Simulation summary

Within HSE06, CaIrO6Pt (P312) is found to have a volume of the unit cell (Z = 1) of 116.2 Å³ and a volume per atom of 12.91 Å³. NiSc3Zn2 (P4/mmm) was studied in r2SCAN-L, where its cell volume (6 atoms) equals 105.0 Å³. Rb4SSe (P4/mmm) was studied in HSE06, where its unit cell volume equals 248.8 Å³ and its number of atoms in the cell equals 6. Within optB88-vdW, NbPtS6Sn (P3m1) is found to have a unit cell volume of 186.7 Å³, a number of formula units Z of 1 and a volume per atom of 20.75 Å³. IrMg3 (P6_3/mmc) was studied in PBE, where its volume of the conventional unit cell (8 atoms) equals 140.6 Å³. Within PBE, Ge2Hf3 (P4/mbm) is found to have a cell volume (Z = 2) of 190.2 Å³. Within MACE-MPA-0 (machine-learned potential), CaCoGeNiSi (P4mm) is found to have a cell volume of 317.4 Å³, a number of atoms in the cell of 20 and a volume per atom of 15.87 Å³. half-Heusler MgNaP (F-43m) was studied in HSEsol, where its volume of the conventional unit cell (12 atoms) equals 248.6 Å³.